At the r2SCAN with HSE06 band edges level, a Zn-on-Se antisite (ZnSe) in BeZn₃Se₄ (I4̄2m) (at the chemical potential limit most favorable to the defect) shows a formation energy with Fermi level in mid gap of 2.86 eV.

At the r2SCAN with HSE06 band edges level, an O vacancy (VO) in norsethite barium magnesium carbonate (R3̄c) (at the chemical potential limit most favorable to the defect) shows a formation energy with Fermi level in mid gap of 2.31 eV.